Calculated properties

crystal & symmetry & method & molar heat capacity C$_p$ at 300 K using a machine-learning force field [J/(mol K)] \\
\hline
Y2Ni2Sn & Immm & a learned potential, quasi-harmonic to first order, at constant pressure, on a structure that the potential relaxed and DFT didn't & 122.0 \\
Zn$_4$Ag$_2$PdCa$_2$ & C2/m, monoclinic & PET-OMat, quasi-harmonic to first order, at constant pressure (on a structure that the potential relaxed and DFT didn't) & 226.8 \\
Bi$_2$ZnBa$_2$ & Ibam, orthorhombic & a learned potential, quasi-harmonic to first order, at constant pressure, on a structure that the potential relaxed and DFT didn't & 125.5 \\
PdPt4Cd4 & I4/mmm & a learned potential, quasi-harmonic to first order, at constant pressure, on a structure that the potential relaxed and DFT didn't & 224.1 \\
Lu3Pd3Bi2As & P-62m & a learned potential, quasi-harmonic to first order, at constant pressure, on a structure that the potential relaxed and DFT didn't & 228.6 \\
Ni$_6$Co$_6$CaB$_6$ & R$\bar{3}$m, rhombohedral & a learned potential, quasi-harmonic to first order, at constant pressure, on a structure that the potential relaxed and DFT didn't & 390 \\
VLuC$_2$ & P6$_3$/mmc, hexagonal & a learned potential, quasi-harmonic to first order, at constant pressure, on a structure that the potential relaxed and DFT didn't & 73.6 \\
ZnNiGe & F$\bar{4}$3m, cubic & a learned potential, quasi-harmonic to first order, at constant pressure, on a structure that the potential relaxed and DFT didn't & 72.3 \\